| compound | space group | theory | volume of the unit cell [Å³] | number of atoms in the cell | volume per atom [Å³] |
|---|---|---|---|---|---|
| SrAg2SeTe | P3m1, #156 | r2SCAN | 135.8 | 5 | 27.15 |